Task: estimate the r²SCAN result for CuLaBaS₃ (#62).
Answer: isochoric heat capacity C_V at T = 50 K 48.6 J/(mol K), isochoric heat capacity C_V at T = 100 K 97.8 J/(mol K), isochoric heat capacity C_V at T = 200 K 132.0 J/(mol K), isochoric heat capacity C_V at T = 298 K 141.0 J/(mol K), isochoric heat capacity C_V at T = 600 K 147.6 J/(mol K) and isochoric heat capacity C_V at T = 1000 K 148.8 J/(mol K)

Q: What does r²SCAN give for IrTi₃Zr₂ (#194)?
A: The E_above_hull is 13 meV atom⁻¹, the cohesive energy of the solid is 5.89 eV per atom, the total density of states (TDOS) at E_F is 1.01 per eV per atom, the Sommerfeld parameter γ from the bare DOS at E_F is 14.28 mJ/(mol K²), the D_calc is 7.82 g/cm³ and the SOC-corrected formation energy is -0.465 eV per atom.

Task: estimate the r2SCAN+rVV10 result for Ru₂Ba₃O₇ (#65).
Answer: E_above_hull 65 meV atom⁻¹, cohesive energy of the solid 5.54 eV per atom, total density of states (TDOS) at E_F 0.17 per eV per atom, Sommerfeld parameter γ from the bare DOS at E_F 4.8 mJ/(mol K²) and D_calc 7.02 g/cm³

Q: What does r²SCAN give for AlRuMnTa (#99)?
A: The E_above_hull is 120 meV atom⁻¹, the cohesive energy of the solid is 5.69 eV per atom, the total density of states (TDOS) at E_F is 0.43 per eV per atom, the Sommerfeld parameter γ from the bare DOS at E_F is 4.04 mJ/(mol K²), the D_calc is 10.48 g/cm³ and the SOC-corrected formation energy is -0.422 eV per atom.

Task: estimate the r²SCAN result for CuBS2 (I-42d).
Answer: coefficient of linear expansion at 300 K averaged over the three principal axes 8.150 ppm/°C, Grüneisen coefficient at a temperature of 300 K 1.294, isobaric heat capacity at 300 K 78.80 J/(mol K) and standard entropy at 298.15 K 81.60 J/(mol K)

Task: estimate the r²SCAN result for B2CTe (I-42d).
Answer: lowest zone-centre optic mode frequency (negative when imaginary) 179.7 cm^-1, coefficient of linear expansion at 300 K averaged over the three principal axes 4.422 ppm/°C, CTE perpendicular to c at 300 K 5.387 ppm/°C, c-axis coefficient of thermal expansion (CTE) at 300 K 2.493 ppm/°C, Grüneisen coefficient at a temperature of 300 K 1.004 and isobaric heat capacity at 300 K 62.60 J/(mol K)

Task: estimate the r²SCAN result for Pd₃Rh₃Sc₂ (#47).
Answer: E_above_hull 66 meV atom⁻¹, cohesive energy of the solid 5.27 eV per atom, total density of states (TDOS) at E_F 0.90 per eV per atom, Sommerfeld parameter γ from the bare DOS at E_F 16.96 mJ/(mol K²) and D_calc 9.78 g/cm³

Q: What does r²SCAN give for Ca₃Sr₂Ge₄ (#14)?
A: The E_above_hull is 20 meV atom⁻¹, the cohesive energy of the solid is 3.54 eV per atom, the total density of states (TDOS) at E_F is 0.82 per eV per atom, the Sommerfeld parameter γ from the bare DOS at E_F is 17.37 mJ/(mol K²) and the D_calc is 3.89 g/cm³.

Task: estimate the r2SCAN, harmonic, at constant volume result for Ga₃CoYGe (#63) (element: Ga).
Answer: C_v (r2SCAN, harmonic, T = 298 K) 141.6 J/(mol K)

Q: What does r²SCAN give for Zr8Sn (I4/mmm)?
A: The E_above_hull is 33 meV atom⁻¹, the cohesive energy of the solid is 5.57 eV per atom, the total density of states (TDOS) at E_F is 0.99 per eV per atom, the Sommerfeld parameter γ from the bare DOS at E_F is 21.06 mJ/(mol K²), the D_calc is 6.83 g/cm³ and the SOC-corrected formation energy is -0.155 eV per atom.

Q: What does PBEsol+DMFT give for Mo2VSe5Te (Cm)?
A: The γ is 20.970 mJ/(mol K²).

Q: What does r²SCAN give for Sn₄GaPt₃La₂ (#115)?
A: The E_above_hull is 48 meV atom⁻¹, the cohesive energy of the solid is 4.96 eV per atom, the total density of states (TDOS) at E_F is 0.35 per eV per atom, the Sommerfeld parameter γ from the bare DOS at E_F is 8.3 mJ/(mol K²), the D_calc is 10.17 g/cm³ and the SOC-corrected formation energy is -0.867 eV per atom.

Q: What does r²SCAN give for Cs8Au5At (I-4)?
A: The E_above_hull is 28 meV atom⁻¹, the total density of states (TDOS) at E_F is 0.85 per eV per atom, the Sommerfeld parameter γ from the bare DOS at E_F is 28.1 mJ/(mol K²), the D_calc is 5.65 g/cm³ and the SOC-corrected formation energy is -0.419 eV per atom.

Q: What does r²SCAN give for Al₄Pd₂CaSr (#38)?
A: The E_above_hull is 12 meV atom⁻¹, the cohesive energy of the solid is 3.98 eV per atom, the total density of states (TDOS) at E_F is 0.41 per eV per atom, the Sommerfeld parameter γ from the bare DOS at E_F is 7.76 mJ/(mol K²) and the D_calc is 4.36 g/cm³.

Q: What does r²SCAN give for InNi₇Ge₂ (#139)?
A: The E_above_hull is 128 meV atom⁻¹, the cohesive energy of the solid is 4.38 eV per atom, the total density of states (TDOS) at E_F is 0.40 per eV per atom, the Sommerfeld parameter γ from the bare DOS at E_F is 9.4 mJ/(mol K²) and the D_calc is 8.63 g/cm³.

Task: estimate the r²SCAN result for LiPbRu2O8 (C2/m).
Answer: E_above_hull 99 meV atom⁻¹, cohesive energy of the solid 4.39 eV per atom, total density of states (TDOS) at E_F 0.21 per eV per atom, Sommerfeld parameter γ from the bare DOS at E_F 6.0 mJ/(mol K²), D_calc 4.99 g/cm³ and SOC-corrected formation energy -1.054 eV per atom